{"formula": "C14H10N2O9Zn", "sg": "C2/c", "xc": "r2SCAN+rVV10", "volume of the unit cell [Å³]": 1418, "number of atoms in the cell": 144, "volume per atom [Å³]": 9.850}
{"formula": "ordered ZnS0.2Se0.8", "sg": "R3m", "xc": "SevenNet-l3i5+D3(BJ) (machine-learned potential)", "conventional cell volume (hexagonal axes) [Å³]": 662.4, "number of atoms in the cell": 30}
{"formula": "La2AgP2O", "sg": "C2/m", "xc": "MACE-MPA-0 (machine-learned potential)", "volume of the unit cell (Z = 4) [Å³]": 507.8}
{"formula": "ordered InAs0.5Sb0.5", "sg": "P3m1", "xc": "PBE+D3", "unit cell volume [Å³]": 130.6, "number of atoms in the cell": 4}
{"formula": "CGeSi14", "sg": "P-42m", "xc": "PET-OMAD-S (machine-learned potential)", "unit-cell volume [Å³]": 298.4, "number of formula units Z": 1}
{"formula": "Hg2ZnTeS2", "sg": "Imm2", "xc": "PET-MAD-S 1.6 (machine-learned potential)", "unit cell volume (Z = 2) [Å³]": 319.6}
{"formula": "Ti2Cu3", "sg": "I4/mmm", "xc": "r2SCAN", "cell volume V (10 atoms) [Å³]": 136.4, "volume per atom [Å³]": 13.64}
{"formula": "ordered Ti0.5Hf0.5Ir", "sg": "P4/mmm", "xc": "MS1", "cell volume (4 atoms) [Å³]": 62.99}